We ran DFT-r2SCAN on Hg5ZnS2Te4 (space group P3m1) and found that its bulk modulus K is 45 GPa.
When MoAu3P2 (space group Cm) is calculated with r²SCAN+rVV10, the volume is 16.2 A^3/atom.
When Rb2Zn3O4 (space group C2/c) is calculated with DFT-r2SCAN, the averaged LO-phonon energy E_LO is 48 meV.
When LiBa2Fe2N3 (space group C2/c) is calculated with DFT-r2SCAN, the single-crystal elastic constant C11 is 97.6 GPa, the single-crystal elastic constant C12 is 44.5 GPa, the single-crystal elastic constant C13 is 54.7 GPa, the single-crystal elastic constant C22 is 140 GPa, the single-crystal elastic constant C23 is 50.3 GPa and the single-crystal elastic constant C33 is 89.7 GPa.
When In7Te (space group Fm-3m) (-1.6% uniaxial strain along [111]) is calculated with PET-OMat-S (machine-learned potential), the E(ε) − E(0) is 0.621 meV/atom and the uniaxial tensile stress (negative in compression) is -0.422 GPa.
We ran r²SCAN+rVV10 with HSE06 band edges on a sulfur-on-tellurium antisite in Cu2CdSnTe2S2 (space group Fmm2) (in the growth that favours it most) and found that its formation energy at the VBM for charge state 0 is -0.02 eV, its formation energy at the VBM for charge state -1 is 1.02 eV and its formation energy at the VBM for charge state -2 is 2.10 eV.
We ran r²SCAN+U+rVV10 on RbBe2MnCl8 (space group P-1) and found that its n-type DOS effective mass is 1.9 m_e, its conduction band effective density of states N_c at 300 K is 6.4e+19 cm⁻³, its separation between the spin-up and spin-down conduction band minima is 2.98 eV, its hole effective mass is 2.2 m_e, its hole DOS mass m_dh is 2.5 m_e and its hole effective density of states (Nv) at 300 K is 9.7e+19 cm⁻³.
We ran DFT-HSE06 on CsDyMnS3 (space group Cmcm) (remark: 4f levels left out) and found that its calculated band gap is 3.13 eV.
When ScHfWO6 (space group P42nm) is calculated with r²SCAN+U shifted to the HSE06 gap, the calculated absorption onset energy minus bandgap is 0.23 eV, the optical absorption edge at 10 μm⁻¹ (direct transitions only) is 4.09 eV, the coefficient of direct absorption for 589 nm light is 0.92 per μm and the ideal solar cell efficiency for a 0.5 μm thick absorber with direct absorption only is 13.1 %.
When the (110) VIrBe4 surface (space group F-43m) is calculated with DFT-PBEsol, the surface energy γ is 2.98 J m-2.
We ran DFT-r2SCAN on HoZn3 (space group Pnma) and found that its plasma energy ħω_p is 3.81 eV, its root-mean-square Fermi velocity is 4.94 ×10⁵ m/s, its figure of merit ρ_0λ is 17.6 ×10⁻¹⁶ Ω m², its lowest Drude plasma frequency is 3.25 eV, its highest plasma frequency ω_p in any direction is 4.31 eV and its ρλ along the most favorable axis is 13.7 ×10⁻¹⁶ Ω m².
When CaPd(BO3)2 (space group R-3) is calculated with DFT-r2SCAN, the O c-axis RMS displacement at 298 K is 0.095 Å and the rms thermal displacement of O atoms normal to the c axis at 298 K is 0.073 Å.
We ran DFT-r2SCAN on the (010) surface of HfGaGe (space group Cmcm) and found that its surface energy γ is 1.17 J m-2.
When TlInCr2O8 (space group C2/m) is calculated with DFT-r2SCAN, the energy above the convex hull is 0.0 meV/atom, the cohesive energy is 4.60 eV atom⁻¹, the crystallographic density D_x is 4.63 g/cm³ and the ΔH_f (incl. SOC) is -1.733 eV atom⁻¹.
When Ba2YInTe5 (space group Cmc21) is calculated with r²SCAN+rVV10, the total-energy difference E(nonpolar reference) − E(polar) is 141 meV/atom.
When antimony on the phosphorus site in BaSiP2O8 (space group C2/m) (1 in 8) is calculated with PBEsol+D3(BJ) (remark: doubtful: it includes the strain energy of another functional's geometry), the energy of substitution is 5.63 eV.